PdPt₃B₂ in Pm, #6 by r2SCAN meta-GGA => ratio of absorption cross-section to particle volume for a small sphere suspended in water at wavelengths of 400 to 700 nm 14 μm²/μm³, ratio of absorption cross-section to particle volume for a small sphere suspended in water at wavelengths of 700 to 1350 nm 7.3 μm²/μm³
Ca₂LaNbO₆ in R3, #146 by DFT (PBEsol) => mean atomic volume 14.1 Å3/atom
Ca2In in I4/mmm by AM05 => DOS within ~0.2 eV of E_F 0.686 states/eV per atom, Fermi-surface average of v_F 5.574 10⁵ m/s
amorphous P13Sb8S79 by r2SCAN+rVV10 (remark: a learned potential made the glass) => mass density (ρ) 2.39 g/cm3